Calculations on Mg2SOCl2 [#5] with rev-vdW-DF2 yield a unit cell volume of 225.4 Å³ and a number of formula units Z of 2.

Calculations on Zn2SeTe [#6] with r²SCAN yield a unit cell volume of 306.4 Å³ and a number of formula units Z of 3.

Calculations on LiThPt2Ga2 [#164] with r²SCAN yield a unit cell volume of 110.2 Å³ and a number of atoms in the cell of 6.

Calculations on MnIr2Zn [R-3m] with GGA-PBEsol yield a unit cell volume (hexagonal axes, Z = 3) of 159.4 Å³ and a volume per atom of 13.28 Å³.

Calculations on Ti2GeN [#194] with TM yield a unit cell volume (8 atoms) of 100.8 Å³ and a volume per atom of 12.60 Å³.

With GGA-PBEsol, we obtain for CrCo3Si4 [#146] a volume of the conventional unit cell (hexagonal axes, 24 atoms) of 262.9 Å³.

With GGA-PBEsol, we obtain for Zn4SeSTe2 [#111] a unit-cell volume of 193.9 Å³, a number of formula units Z of 1 and a volume per atom of 24.23 Å³.

Calculations on GaAlN2O8 [#5] with GGA-PBE yield a conventional cell volume of 266.4 Å³, a number of atoms in the cell of 24 and a volume per atom of 11.10 Å³.